Calculated properties

C<sub>3</sub>H<sub>9</sub>Li<sub>2</sub>NO<sub>7</sub>S (No. 2), negative charge carriers (e⁻) | r2SCAN+SOC (remark: The electrons are so heavy that they may hop rather than move in bands, which the calculation assumes) | Seebeck coefficient at 600 K (doping 1e+18 per cm³) -733 μV/K | Seebeck coefficient at 600 K (doping 1e+19 per cm³) -535 μV/K | Seebeck coefficient at 600 K (doping 1e+20 per cm³) -335 μV/K | Seebeck coefficient at 600 K (doping 1e+21 per cm³) -126 μV/K
Fe<sub>2</sub>O<sub>11</sub>V<sub>3</sub>Zn (No. 2) | r2SCAN+U | field gradient Vzz (Zn) -7.35 ×10²¹ V/m² | field gradient's asymmetry (Zn) 0.92 | quadrupole coupling size (Zn) 21.7 MHz | highest NQR line (Zn) 5.81 MHz
In<sub>2</sub>O<sub>5</sub>Pb<sub>3</sub>Se (No. 123) | HSE12s | volume 17.0 Å³ per atom
Au<sub>2</sub>SbZn (No. 12) | r2SCAN | quadrupole coupling size (Sb) 129 MHz | highest NQR line (Sb) 37.2 MHz
Ag<sub>2</sub>S<sub>2</sub>SeSn (No. 36), negative charge carriers (e⁻) | r2SCAN+SOC (remark: The undoped crystal's own electrons and holes change the coefficient by 10 μV/K or more up to 10¹⁸ per cm³ at 600 K and up to 10¹⁹ at 900 K, and the second set's often at heavier doping and lower temperature too. Those values hang on the gap, and on giving electrons and holes the same relaxation time. r2SCAN usually makes a gap too narrow. HSE06 gives these bands a gap of 1.04 eV) | highest power factor over relaxation time (300 K) 1.2 ×10¹⁰ W/(m K² s) | highest power factor over relaxation time (600 K) 3.3 ×10¹⁰ W/(m K² s) | highest power factor over relaxation time (900 K) 5.9 ×10¹⁰ W/(m K² s)
Co<sub>3</sub>Cs<sub>2</sub>KSe<sub>6</sub> (No. 12), (100) biaxial strain, ε<sub>∥</sub> = +2.4%, ε<sub>⊥</sub> = 0 | MACE-MPA-0 (machine-learned potential) | energy relative to the unstrained cell 8.621 meV/atom | mean in-plane stress, positive in tension 2.329 GPa
AmO<sub>6</sub>Sr<sub>2</sub>V (No. 225) | r2SCAN | mean Bader charge (Sr) 1.64 e | mean Bader charge (Am) 2.15 e | mean Bader charge (V) 2.29 e | mean Bader charge (O) -1.29 e
H<sub>2</sub>Pa<sub>2</sub>SSe (No. 164) | r2SCAN | band centre from the Fermi level (filled shells, Se 4p) -4.40 eV | electrons per atom (filled shells, S 3p) 4.2 | band centre from the Fermi level (filled shells, S 3p) -5.15 eV
ilmenite-type zinc metastannate | r2SCAN | density 6.763 g/cm³ | mean distance to the nearest neighbour 2.030 Å | lattice constant a 5.299 Å | mean distance from the Sn site to its 6 nearest neighbours 2.078 Å [expt.: a = 5.284, c = 14.091 Å (ilmenite, powder X-ray diffraction)]
AsNOTh<sub>2</sub> (No. 156) | r2SCAN | bulk modulus 135 GPa
ThCr2Si2-type Co<sub>2</sub>LaSi<sub>2</sub> (102) | r2SCAN | work function 4.05 eV
Pd2CrSe6 (C2/m) | r2SCAN+SOC | magnetic anisotropy constant 0.46 MJ/m³ | magnetic anisotropy energy 0.55 meV per magnetic atom | spin magnetisation 0.16 T